Task: estimate the DFT (r2SCAN) result for the (010) surface of Zr6O11 (space group Pmm2) (ending in Zr3O6 over Zr3O5, from the bulk band edges).
Answer: surface ionization potential 2.83 eV

Task: estimate the r2SCAN+rVV10 result for the BiBrTe/MoTeSe vdW heterojunction.
Answer: binding energy per unit area 14.18 meV/Å², vertical distance between the layers 3.584 angstrom and dipole-induced potential step at the interface -0.049 eV

Task: estimate the Boltzmann equation in PET-MAD, on a structure that the potential relaxed and DFT didn't result for Sr2Ge3O8 (space group #186) (temperature: 300).
Answer: coherence (tunnelling) conductivity normalised to total κL at room temperature (BTE, MLIP force constants) 17.47 %, relative weight of the four-phonon channel in the scattering of phonons that carry heat, from MLIP-based Boltzmann transport at room temperature 3.7 %, MLIP-BTE mean free path Λ50 at 50% thermal conductivity accumulation at room temperature 17.8 nm, phonon thermal conductivity along a at room temperature from the BTE with MLIP force constants 3.17 W/(m·K), BTE-calculated LTC along the b axis at room temperature using a machine-learning force field (MLFF) 3.17 W/(m·K) and κL along c at room temperature (MLIP-BTE) 2.57 W/(m·K)

Task: estimate the DFT (PBEsol) result for GeSi2 (space group Imma) (+1% uniaxial strain along [010]) (remark: without LO-TO splitting).
Answer: highest optical phonon frequency at Γ 491 1/cm

Task: estimate the r2SCAN+rVV10 shifted to the HSE06 gap result for AgInSnSe4 (space group #74).
Answer: na(589 nm) 2.93, index of refraction along b at a wavelength of 589 nm 3.17 and RI at 589 nm (along c) 3.11

Q: What does r2SCAN+U give for FeIrO4 (space group #65)?
A: The enthalpy of formation is -1.26 eV per atom.

Q: What does r2SCAN+U give for PbFeO(BO3) (space group Pnma) (at 600 K)?
A: The median phonon mean free path for heat conduction is 16 nm, the median heat-carrier speed is 2.0 km/s and the median τ of heat-carrying phonons is 6.5 ps.

Q: What does r2SCAN+rVV10 shifted to the HSE06 gap give for C8H6CdClN3O3S (space group #4)?
A: The index of refraction along b at a wavelength of 589 nm is 1.72, the refractive index at 37° from [001] at a wavelength of 589 nm is 1.76 and the principal refractive index at 589 nm (46° from a) is 1.92.

Q: What does r2SCAN with HSE06 band edges give for Cu vacancy in LiCuCO3 (space group P21/c) (remark: further charges may be stable)?
A: The zero-phonon line for electron capture in charge state 0 is 2.55 eV, the E_rel (e⁻ capture at q = 0) is 0.67 eV, the average phonon energy for electron capture in charge state 0 is 90 meV, the classical NMP barrier (e⁻ capture, initial charge state 0) is 1.32 eV, the peak emission energy Eem for electron capture at charge 0 (if radiative) is 1.88 eV and the FWHM at room temperature of the luminescence from electron capture by a centre of charge 0 is 0.60 eV.

Task: estimate the r2SCAN+rVV10 result for Y5Ru2Te2 (space group #63).
Answer: enthalpy of formation -0.87 eV per atom

Q: What does DFT (r2SCAN) give for Nb7B4C4 (space group #71)?
A: The color coordinate L* is 80, the redness (a*) is -1, the CIELAB b* is 3 and the chroma (C*ab) is 3.

Task: estimate the rev-vdW-DF2 result for Mo2W2S7Te (space group #156) (-0.8% uniaxial strain along [11-20]).
Answer: mean atomic volume 18.7 Å³/atom